{"formula": "CaMnSb2", "sg": "P4/nmm", "xc": "DFT-r2SCAN", "volume of the unit cell [Å³]": 209.0, "number of formula units Z": 2}
{"formula": "CsTl", "sg": "No. 139", "xc": "DFT-PBE", "volume of the conventional unit cell (Z = 12) [Å³]": 1466}
{"formula": "Zn₂SnHfO₆", "sg": "No. 146", "xc": "DFT-PBE", "cell volume (hexagonal axes, 30 atoms) [Å³]": 354.1}
{"formula": "Cd2Mg2SeTe3", "sg": "R3m", "xc": "DFT-r2SCAN", "conventional cell volume (hexagonal axes) [Å³]": 783.8, "number of formula units Z": 3}
{"formula": "Be₆CdHgTe₈", "sg": "No. 216", "xc": "DFT-r2SCAN", "unit-cell volume [Å³]": 1642, "number of formula units Z": 4}
{"formula": "Al₃Ga₃PN₅", "sg": "No. 1", "xc": "DFT-PBEsol", "volume of the conventional unit cell [Å³]": 146.4, "number of atoms in the cell": 12}
{"formula": "KNa₄CuO₂Se", "sg": "No. 123", "xc": "DFT (LDA)", "unit cell volume (Z = 1) [Å³]": 175.9, "volume per atom [Å³]": 19.54}
{"formula": "Mn₂RuSi", "sg": "No. 47", "xc": "PET-OMat-S (machine-learned potential)", "unit cell volume [Å³]": 48.44, "number of atoms in the cell": 4}
{"formula": "Y₃SnC", "sg": "No. 221", "xc": "DFT-HSE06", "cell volume (Z = 1) [Å³]": 116.0}
{"formula": "YFe4P2", "sg": "P42/mnm", "xc": "DFT-r2SCAN", "cell volume V [Å³]": 194.0, "number of formula units Z": 2}
{"formula": "hexagonal Pd₂Si", "xc": "DFT-PBEsol", "conventional cell volume (9 atoms) [Å³]": 124.8}
{"formula": "Ba2PtNiS6", "sg": "Fm-3m", "xc": "DFT-PBEsol", "unit cell volume (Z = 4) [Å³]": 819.3, "volume per atom [Å³]": 20.48}
{"formula": "Sr₂TiSnO₆", "sg": "No. 123", "xc": "PBEsol+U", "volume of the conventional unit cell (10 atoms) [Å³]": 128.3}
{"formula": "HfTa₂", "sg": "No. 227", "xc": "DFT-PBE", "unit-cell volume (24 atoms) [Å³]": 482.5}
{"formula": "Ni4Pd4Cu", "sg": "I4/mmm", "xc": "DFT-r2SCAN", "volume of the unit cell [Å³]": 228.6, "number of formula units Z": 2}
{"formula": "Nd₃Sc₂Al₃O₁₂", "sg": "No. 230", "xc": "DFT-r2SCAN", "unit cell volume [Å³]": 1994, "number of formula units Z": 8}